[GFN1-xTB (tight binding)] Al6P4AsSb in P3m1, trigonal: cell volume (Z = 1) = 263.4 Å³, volume per atom = 21.95 Å³
[r²SCAN+rVV10] NiCuTe in F-43m, cubic: cell volume = 195.8 Å³, number of formula units Z = 4, volume per atom = 16.32 Å³
[DFT-PBEsol] ScHf4 in I4/m: cell volume (Z = 2) = 216.9 Å³
[SevenNet-0 (machine-learned potential)] Pb2ZrNbO6 in P4/mmm, tetragonal: cell volume = 144.4 Å³, number of formula units Z = 1
[DFT-r2SCAN] Pr2ScPt2 in Immm: cell volume = 246.1 Å³, number of atoms in the cell = 10
[DFT-r2SCAN] TaNbSi2 in R-3m: cell volume (hexagonal axes) = 203.0 Å³, number of formula units Z = 3, volume per atom = 16.91 Å³
[DFT-r2SCAN] MgPdTeO6 in P-31c, trigonal: cell volume = 202.0 Å³, number of formula units Z = 2
[r²SCAN+rVV10] Bi2ZrSnS6 in P2_1/m, monoclinic: cell volume (40 atoms) = 1015 Å³
[r²SCAN+rVV10] LaCCl in C2/m, monoclinic: cell volume (Z = 4) = 277.8 Å³, volume per atom = 23.15 Å³
[DFT-r2SCAN] Fe2GaAlB2 in Pmm2, orthorhombic: cell volume = 64.32 Å³, number of formula units Z = 1
[DFT-HSE06] K2RhInH6 in R3m: cell volume (hexagonal axes) = 468.3 Å³, number of atoms in the cell = 30
[DFT-r2SCAN] Zr3Ge in P4_2/n, tetragonal: cell volume = 675.5 Å³, number of atoms in the cell = 32
[DFT-r2SCAN] Sc4Hf3Zr3Co4 in P-1, triclinic: cell volume = 270.4 Å³, number of formula units Z = 1
[DFT-r2SCAN] polarite (Pd2PbBi): cell volume (Z = 8) = 677.1 Å³, volume per atom = 21.16 Å³
[SevenNet-0 (machine-learned potential)] BaPbCl4 in P4/mmm, tetragonal: cell volume (Z = 1) = 191.2 Å³
[r²SCAN+rVV10] CaAu2Si2 in I4/mmm, tetragonal: cell volume = 186.6 Å³, number of formula units Z = 2
[GFN1-xTB (tight binding)] simple cubic Sn: cell volume = 24.38 Å³, number of atoms in the cell = 1
[DFT-PBEsol] Mo2Si3C5 in R3m, rhombohedral: cell volume (hexagonal axes) = 337.2 Å³, number of atoms in the cell = 30
[LAK] Pt2AgGa in P4/mmm: cell volume (4 atoms) = 65.46 Å³
[DFT-r2SCAN] Zr2Si in I4/mcm, tetragonal: cell volume = 232.8 Å³, number of atoms in the cell = 12
[DFT-r2SCAN] Ag5SbSe5 in C2/m, monoclinic: cell volume = 502.9 Å³, number of formula units Z = 2
[MACE-MPA-0 (machine-learned potential)] SrPbHgO2ICl in Cm, monoclinic: cell volume = 368.5 Å³, number of atoms in the cell = 14
[r²SCAN+rVV10] MgCdSe2 in Pna2_1, orthorhombic: cell volume = 434.9 Å³, number of formula units Z = 4
[DFT-PBEsol] MgSe in R3m, rhombohedral: cell volume (hexagonal axes) = 470.6 Å³, number of formula units Z = 9, volume per atom = 26.15 Å³